Simulation summary

At the strained cells' stresses (r2SCAN) level, Zn4SeS3 in R3m shows a longitudinal elastic stiffness given to AMSET of 120 GPa.